Simulation summary

With r2SCAN+rVV10, we obtain for L12 Ni3Ge a mean density of states in a window of roughly ±0.2 eV centred on EF of 0.576 states/eV per atom and a mean Fermi velocity ⟨vF⟩ of 1.529 10⁵ m/s.
With DFT-LDA, we obtain for Ru3Ti (P6_3/mmc, hexagonal) (lattice fixed to that of MoRu3) (remark: doubtful) a mean density of states in a window of roughly ±0.2 eV centred on EF of 1.202 states/eV per atom.
Calculations on PbAgLu (P6_3mc, hexagonal) with r2SCAN meta-GGA yield a mean density of states in a window of roughly ±0.2 eV centred on EF of 0.141 states/eV per atom.
With rMS-RPBEl, we obtain for Ni2Te (Cmcm, orthorhombic) ((010) in-plane biaxial strain of +1%) a mean density of states in a window of roughly ±0.2 eV centred on EF of 1.083 states/eV per atom.
Calculations on the C54 TiGe2(001) surface (Fddd, orthorhombic) (10.9 Å slab) with DFT (PBEsol) yield a mean density of states in a window of roughly ±0.2 eV centred on EF of 0.730 states/eV per atom.
With DFT-LDA, we obtain for Tl2CuNiCl6 (P-3m1) a mean density of states in a window of roughly ±0.2 eV centred on EF of 0.451 states/eV per atom, a spin polarisation near the Fermi level of 66.06 % and a maximum site-projected spin moment of 0.969 μB.
With DFT-LDA, we obtain for Sc2Fe6N (P4/mmm, tetragonal) a mean density of states in a window of roughly ±0.2 eV centred on EF of 0.791 states/eV per atom, a spin polarisation near the Fermi level of -37.30 % and a maximum site-projected spin moment of 1.829 μB.
Calculations on WMoTa2C2 (P3m1, trigonal) with MS-B86bl yield a mean density of states in a window of roughly ±0.2 eV centred on EF of 0.365 states/eV per atom.
Calculations on In2N (R-3m, rhombohedral) with LDA (VWN) yield a mean density of states in a window of roughly ±0.2 eV centred on EF of 0.260 states/eV per atom.
With HSE12, we obtain for Cu4As (I4/m, tetragonal) a mean density of states in a window of roughly ±0.2 eV centred on EF of 0.228 states/eV per atom.
Calculations on Cu2Ti3 (I4/mmm, tetragonal) with r2SCAN meta-GGA yield a mean density of states in a window of roughly ±0.2 eV centred on EF of 1.042 states/eV per atom, a direction-averaged Drude plasma frequency of 3.848 eV, a basal-plane Drude plasma energy ħω_p of 4.212 eV, a mean ρ0 × λ over crystal directions of 9.431 10⁻¹⁶ Ω m², a basal-plane ρλ of 7.826 10⁻¹⁶ Ω m² and a ρλ figure of merit for c-axis transport of 15.99 10⁻¹⁶ Ω m².
Calculations on FeSc3O (Pm-3m, cubic) (-1.5% biaxial strain parallel to (111), zero out-of-plane strain) with SOGGA11 yield a mean density of states in a window of roughly ±0.2 eV centred on EF of 1.170 states/eV per atom, a spin polarisation near the Fermi level of 19.66 %, a maximum site-projected spin moment of 2.045 μB, a strain energy of 6.582 meV atom⁻¹ and an average of the two in-plane principal stresses (tension taken as positive) of -3.518 GPa.
Calculations on Nb2Hf (P-62m, hexagonal) with HSE06 hybrid DFT yield a mean density of states in a window of roughly ±0.2 eV centred on EF of 1.097 states/eV per atom.
With HSE03, we obtain for antiperovskite ZnCu3N a mean density of states in a window of roughly ±0.2 eV centred on EF of 0.314 states/eV per atom.
Calculations on NbSn2S6 (C2/m) with DFT (PBEsol) yield a mean density of states in a window of roughly ±0.2 eV centred on EF of 0.221 states/eV per atom.
Calculations on full-Heusler AlCo2Mn ((001) in-plane biaxial strain of +0.75%) with DFT (PBEsol) yield a mean density of states in a window of roughly ±0.2 eV centred on EF of 0.535 states/eV per atom, a mean Fermi velocity ⟨vF⟩ of 1.521 10⁵ m/s, a spin polarisation near the Fermi level of 82.76 %, a maximum site-projected spin moment of 2.613 μB, a MAE per atom (> 0 for easy axis) of -0.016 meV atom⁻¹ and an E_MCA/V (easy axis positive) of -0.223 MJ/m³.
Calculations on In3AlBa (I4mm, tetragonal) with r2SCAN+rVV10 yield a mean density of states in a window of roughly ±0.2 eV centred on EF of 0.228 states/eV per atom.
With optPBE-vdW, we obtain for Mn2Al (I4/mmm) a mean density of states in a window of roughly ±0.2 eV centred on EF of 0.961 states/eV per atom, a mean Fermi velocity ⟨vF⟩ of 2.074 10⁵ m/s, a Voigt–Reuss–Hill shear modulus of 124.6 GPa, a Hill-averaged Young's modulus of 310.3 GPa, a C11 of 346.7 GPa and a C12 of 113.3 GPa.
Calculations on NbTi2C (C2/m, monoclinic) with rev-vdW-DF2 yield a mean density of states in a window of roughly ±0.2 eV centred on EF of 0.844 states/eV per atom and a mean Fermi velocity ⟨vF⟩ of 3.094 10⁵ m/s.
Calculations on the (110) surface of Au4Cu5Zn (C2/m) (11.2 Å film) with HSEsol yield a mean density of states in a window of roughly ±0.2 eV centred on EF of 0.251 states/eV per atom.
Calculations on Pt2Mo (Immm, orthorhombic) (at 8 GPa) with DFT (PBEsol) yield a mean density of states in a window of roughly ±0.2 eV centred on EF of 0.581 states/eV per atom and a mean Fermi velocity ⟨vF⟩ of 5.583 10⁵ m/s.
With HISS+SOC, we obtain for Sn4Au2Pd (R-3m, rhombohedral) (under uniaxial strain of +3% in the [0001] direction, other dimensions fixed) a mean density of states in a window of roughly ±0.2 eV centred on EF of 0.358 states/eV per atom, a strain energy of 8.067 meV atom⁻¹ and a uniaxial stress (tension positive) of 3.661 GPa.
With DFT (PBEsol), we obtain for Pt7Ni (Fm-3m) a mean density of states in a window of roughly ±0.2 eV centred on EF of 1.668 states/eV per atom, a spin polarisation near the Fermi level of -25.79 %, a Voigt–Reuss–Hill shear modulus of 86.11 GPa, a Hill-averaged Young's modulus of 234.2 GPa, a C11 of 367.0 GPa and a C12 of 234.0 GPa.
With DFT (PBEsol), we obtain for HfAuCuAl (F-43m) (on the lattice of HfIrCuAl) a mean density of states in a window of roughly ±0.2 eV centred on EF of 0.308 states/eV per atom, a mean Fermi velocity ⟨vF⟩ of 7.242 10⁵ m/s, a direction-averaged Drude plasma frequency of 5.590 eV and a mean ρ0 × λ over crystal directions of 12.56 10⁻¹⁶ Ω m².
With HSE06 hybrid DFT, we obtain for Ag3Pd4 (I4/mmm, tetragonal) (lattice fixed to that of Au4Ag3) a mean density of states in a window of roughly ±0.2 eV centred on EF of 0.447 states/eV per atom.
With HSE12s, we obtain for Ag4Mg2La (I4/mmm, tetragonal) (remark: doubtful) a mean density of states in a window of roughly ±0.2 eV centred on EF of 0.493 states/eV per atom.
Calculations on W3V2 (R-3m, rhombohedral) with DFT (PBEsol) yield a mean density of states in a window of roughly ±0.2 eV centred on EF of 0.536 states/eV per atom, a Voigt–Reuss–Hill shear modulus of 108.6 GPa, a Hill-averaged Young's modulus of 287.6 GPa, a C11 of 413.1 GPa, a C12 of 194.9 GPa and a C13 of 213.5 GPa.
With rev-vdW-DF2, we obtain for RhMo2Ta3 (P4/mmm, tetragonal) a mean density of states in a window of roughly ±0.2 eV centred on EF of 0.669 states/eV per atom.
With r2SCAN+D3(BJ)+SOC, we obtain for La2Ir3CuIn4 (P-4m2) a mean density of states in a window of roughly ±0.2 eV centred on EF of 0.643 states/eV per atom.
Calculations on Al3Sb2Se (Immm, orthorhombic) (lattice fixed to that of Sc3Sb2Se) with r2SCAN meta-GGA yield a mean density of states in a window of roughly ±0.2 eV centred on EF of 0.248 states/eV per atom, a Voigt–Reuss–Hill shear modulus of 37.29 GPa, a Hill-averaged Young's modulus of 89.70 GPa, a ν (Hill average) of 0.203, an isotropic aggregate VP of 4.614 km/s and an isotropic aggregate VS of 2.818 km/s.
With DFT-LDA, we obtain for AuMgB4 (P6/mmm, hexagonal) a mean density of states in a window of roughly ±0.2 eV centred on EF of 0.294 states/eV per atom.
With optB88-vdW, we obtain for Ru3Nb (I4/mmm, tetragonal) (uniaxially strained by -2.4% along [001]) a mean density of states in a window of roughly ±0.2 eV centred on EF of 1.127 states/eV per atom, a mean Fermi velocity ⟨vF⟩ of 4.245 10⁵ m/s, a strain energy of 7.099 meV atom⁻¹ and a uniaxial stress (tension positive) of -5.741 GPa.